Computed values

Crystal  Symmetry  Functional  Result
Ge2 S5 Sb2  P-3m1, trigonal  r²SCAN+rVV10  density of states at the Fermi energy including spin-orbit interaction 0.11 per eV per atom
TaNbTe4  P1  r²SCAN+rVV10  density of states at the Fermi energy including spin-orbit interaction 0.35 per eV per atom
Au14 Cr1 Ge1  Amm2, orthorhombic  r²SCAN  density of states at the Fermi energy including spin-orbit interaction 0.34 per eV per atom
Ag3 Bi1  Pmmn, orthorhombic  r²SCAN  density of states at the Fermi energy including spin-orbit interaction 0.28 per eV per atom
Pd6 Sn1 Sr2  C2/m, monoclinic  r²SCAN  density of states at the Fermi energy including spin-orbit interaction 0.27 per eV per atom
Nb21 Ta8  I4/m, tetragonal  r²SCAN  density of states at the Fermi energy including spin-orbit interaction 1.35 per eV per atom; cohesive energy per atom with spin-orbit coupling (SOC) 6.68 eV per atom
Pd4 Sb3 Sr2 Y1  P-4m2, tetragonal  r²SCAN  density of states at the Fermi energy including spin-orbit interaction 0.57 per eV per atom
Mn1 Na4 Pu3 Se8  R-3m, rhombohedral  r²SCAN+rVV10  density of states at the Fermi energy including spin-orbit interaction 0.56 per eV per atom
Al3 Au4 Ge1 Sr2  P-4m2, tetragonal  r²SCAN  density of states at the Fermi energy including spin-orbit interaction 0.37 per eV per atom
Mo2 Ta1 Ti1  Fm-3m, cubic  r²SCAN  density of states at the Fermi energy including spin-orbit interaction 1.19 per eV per atom
Sc4RhPt3  P4/mmm  r²SCAN  density of states at the Fermi energy including spin-orbit interaction 0.53 per eV per atom; cohesive energy per atom with spin-orbit coupling (SOC) 5.81 eV per atom
Bi3 Mg7 N2  Cmmm, orthorhombic  r²SCAN+rVV10  density of states at the Fermi energy including spin-orbit interaction 0.23 per eV per atom
CoPtO2 delafossite  -  r²SCAN  density of states at the Fermi energy including spin-orbit interaction 0.10 per eV per atom; cohesive energy per atom with spin-orbit coupling (SOC) 4.94 eV per atom
Au1 Ga2 Ni1 Te4  I-4, tetragonal  r²SCAN+rVV10  density of states at the Fermi energy including spin-orbit interaction 0.21 per eV per atom
HfTi2Ni4As4  Pm  r²SCAN  density of states at the Fermi energy including spin-orbit interaction 0.23 per eV per atom
Fe4 Ge2 Yb1  P42/mnm, tetragonal  r²SCAN  density of states at the Fermi energy including spin-orbit interaction 1.07 per eV per atom
Rh5 W1  Cmmm, orthorhombic  r²SCAN  density of states at the Fermi energy including spin-orbit interaction 0.72 per eV per atom; cohesive energy per atom with spin-orbit coupling (SOC) 5.84 eV per atom
Sr4YTe5  I4/m  r²SCAN+rVV10  density of states at the Fermi energy including spin-orbit interaction 0.30 per eV per atom
Ni1 Pt1 Sc1 Zr1  F-43m, cubic  r²SCAN  density of states at the Fermi energy including spin-orbit interaction 0.80 per eV per atom; cohesive energy per atom with spin-orbit coupling (SOC) 5.60 eV per atom
B2 Ca2 Pd1 Pt6 Sr1  R-3m, rhombohedral  r²SCAN  density of states at the Fermi energy including spin-orbit interaction 0.22 per eV per atom
Al3 Ir2 Y1  P6/mmm, hexagonal  r²SCAN  density of states at the Fermi energy including spin-orbit interaction 0.40 per eV per atom; cohesive energy per atom with spin-orbit coupling (SOC) 5.50 eV per atom
Cr1 P1 Pt5  P4/mmm, tetragonal  r²SCAN  density of states at the Fermi energy including spin-orbit interaction 0.66 per eV per atom; cohesive energy per atom with spin-orbit coupling (SOC) 5.05 eV per atom
N4 Pt1 Zr6  Cmcm, orthorhombic  r²SCAN  density of states at the Fermi energy including spin-orbit interaction 0.38 per eV per atom; cohesive energy per atom with spin-orbit coupling (SOC) 6.92 eV per atom
Hf1 Rh5 Y4  P4/mmm, tetragonal  r²SCAN  density of states at the Fermi energy including spin-orbit interaction 0.50 per eV per atom; cohesive energy per atom with spin-orbit coupling (SOC) 5.74 eV per atom